Calculated properties

compound	symmetry	system	functional	remark	ZPL position for electron capture by a center of charge 0 [eV]	Franck–Condon shift for electron capture at charge 0 [eV]	avg. phonon energy (e⁻ capture at q = 0) [meV]	Huang–Rhys factor S (lower bound, electron capture, q = 0)	classical barrier for nonradiative electron capture in the 0 charge state [eV]	luminescence peak if a centre of charge 0 captures an electron radiatively [eV]
GaMgF5	C2221	Mg_Ga	r2SCAN with HSE06 band edges	further charges may be stable	4.94	1.93	49	39.7	1.17	3.01